Simulation summary

| formula | symmetry | method | reflectance (450 nm) [%] | reflectance (550 nm) [%] | reflectance (633 nm) [%] | reflectance (650 nm) [%] |
|---|---|---|---|---|---|---|
| Ir2ZrGa | I4/mmm | r²SCAN | 54 | 47 | 49 | 51 |
| Zr$_{3}$PdPt$_{2}$In$_{2}$Al | Amm2 | r²SCAN | 50 | 57 | 58 | 57 |
| NiAuZn | P2$_{1}$/m | r²SCAN | 56 | 61 | 58 | 58 |
| AgZn3Ga4 | C2/m | r²SCAN | 87 | 85 | 83 | 83 |
| LuRhIn | Pnma | r²SCAN | 58 | 50 | 52 | 52 |
| BaPd$_{2}$Au | R$\bar{3}$m | r²SCAN | 50 | 51 | 53 | 54 |
| Sr3Pd2Ag7 | R-3m | r²SCAN | 50 | 52 | 66 | 69 |
| VCo$_{6}$Ga | P4/mmm | r²SCAN | 58 | 65 | 66 | 65 |